Simulation summary

GaMnGd3S7 [P63, hexagonal]; DFT (r2SCAN); distance to the next valence band of its spin 0.00 eV
NbFeO4 [C2/m, monoclinic]; r2SCAN+U; distance to the next valence band of its spin 0.10 eV
MnCd2Se3 [Cc, monoclinic]; r2SCAN+rVV10; distance to the next valence band of its spin 0.01 eV
Cr2FeNaO8 [C2/m, monoclinic]; r2SCAN+U; distance to the next valence band of its spin 0.03 eV
MoWNa2O6 [P21/c, monoclinic]; r2SCAN+U; distance to the next valence band of its spin 0.00 eV
IrNiBaO6 [P312, trigonal]; r2SCAN+U; distance to the next valence band of its spin 0.00 eV
Ac2CeK3S6 [C2/m, monoclinic]; r2SCAN+rVV10; distance to the next valence band of its spin 2.04 eV; distance to the valence top of the other spin 2.02 eV
VZrO4 [P2/c, monoclinic]; r2SCAN+U; distance to the next valence band of its spin 0.13 eV
NpIBr6 [C2/m, monoclinic]; r2SCAN+rVV10; distance to the next valence band of its spin 0.00 eV
CmH2At [R-3m, rhombohedral]; r2SCAN+rVV10; distance to the next valence band of its spin 0.14 eV
K2OsBr6 [C2/m]; r2SCAN+rVV10; distance to the next valence band of its spin 0.44 eV
AlFeSm3S7 [P63, hexagonal]; DFT (r2SCAN); distance to the next valence band of its spin 0.80 eV
Tl2VCl5F [I4mm]; r2SCAN+U+rVV10; distance to the next valence band of its spin 0.18 eV
AuSe4S2Cl2 [P-1, triclinic]; r2SCAN+rVV10; distance to the next valence band of its spin 0.46 eV
W2MnRbO8 [C2/m, monoclinic]; r2SCAN+U; distance to the next valence band of its spin 0.69 eV
Rb3PuO4 [P2/c]; DFT (r2SCAN); distance to the next valence band of its spin 0.05 eV
LiBa3RuO6 [R-3c]; DFT (r2SCAN); distance to the next valence band of its spin 0.00 eV
TiInRb2I6 [P-1, triclinic]; r2SCAN+U+rVV10; distance to the next valence band of its spin 0.10 eV
InGdTe2 [R-3m, rhombohedral]; r2SCAN+rVV10; distance to the next valence band of its spin 1.49 eV
UCaNa2S4 [I-4m2, tetragonal]; DFT (r2SCAN); distance to the next valence band of its spin 0.07 eV
Rb3CuMn2Cl9 [C2/m]; r2SCAN+U; distance to the next valence band of its spin 0.22 eV
Cr2Cs3Cl9 [P63/mmc, hexagonal]; r2SCAN+U+rVV10; distance to the next valence band of its spin 0.00 eV
Cm2SnS5 [Pbam, orthorhombic]; DFT (r2SCAN); distance to the next valence band of its spin 0.13 eV
EuNH11B2 [Pnma, orthorhombic]; DFT (r2SCAN); distance to the next valence band of its spin 0.00 eV
HfCrAgS4 [Imma, orthorhombic]; DFT (r2SCAN); distance to the next valence band of its spin 0.00 eV
CuMg2(AsO4)2 [P-1]; DFT (r2SCAN); distance to the next valence band of its spin 0.29 eV
MnLaFrSe3 [Cmcm, orthorhombic]; r2SCAN+rVV10; distance to the next valence band of its spin 0.00 eV
Cs3AsF7 [P4/mbm, tetragonal]; DFT (r2SCAN); distance to the next valence band of its spin 2.00 eV
BiGd3O7 [P-1, triclinic]; DFT (r2SCAN); distance to the next valence band of its spin 0.06 eV
Hg2TcF6 [P-1]; DFT (r2SCAN); distance to the next valence band of its spin 0.09 eV
Gd2Ba2O5 [P4mm, tetragonal]; DFT (r2SCAN); distance to the next valence band of its spin 0.00 eV